First-principles data

With r2SCAN meta-GGA, we obtain for Ag1 Ga2 Y3 (P4/mmm) a volume of the conventional unit cell of 138.8 Å³, a number of formula units Z of 1 and a volume per atom of 23.13 Å³.

Calculations on Ca1 Ga5 Si3 (C2/m) with r2SCAN meta-GGA yield a volume of the conventional unit cell (36 atoms) of 727.2 Å³.

With DFT (PBEsol), we obtain for Fe4 Gd1 Sc1 (F-43m) (remark: not the ground state) a volume of the conventional unit cell of 341.1 Å³, a number of atoms in the cell of 24 and a volume per atom of 14.21 Å³.

Calculations on PbGeO3 (lead metagermanate) (Cm) with DFT (PBE) yield a volume of the conventional unit cell of 330.0 Å³, a number of formula units Z of 4 and a volume per atom of 16.50 Å³.